compound; space group; case; theory; mean lattice thermal conductivity at 300 K by the Boltzmann equation in HSE06 [W/(m K)]; lattice thermal conductivity in its worst direction at 300 K by the Boltzmann equation in HSE06 [W/(m K)]; ratio of the best direction's lattice thermal conductivity to the worst's at 300 K by the Boltzmann equation in HSE06; mean width of the phonons, as a share of their frequency, at 300 K by the Boltzmann equation in HSE06 [%]; share of the lattice thermal conductivity that is tunnelling between modes at 300 K by the Boltzmann equation in HSE06 [%]
O4 Sn1 Zr1; P2/c; temperature: 300; Boltzmann equation in the hybrid HSE06; 13.60; 11.14; 1.37; 1.33; 2.87